First-principles data

With DFT-r2SCAN, we obtain for AgIn5O8 (F-43m) (at 300 K) a cutoff frequency for 50% of the phonon heat transport of 76 cm-1 and a cutoff frequency for 90% of the phonon heat transport of 222 cm-1.
Calculations on rock salt potassium bromide (Fm-3m) with r2SCAN and r2SCAN+rVV10 yield an optical dielectric constant of 2.48, an ionic contribution to the dielectric constant of 2.08, an index of refraction of 1.58, an optical birefringence of 0.000, an optical reflectivity at photon energies below Eg of 0.050 and an electronic contribution to the polarizability of 5.52 Å³ per formula unit. In experiments on it, the electronic permittivity is 2.33 (NaCl structure, square of refractive index) and the refractive index is 1.5898 (at 404.656 nm, 295.15 K).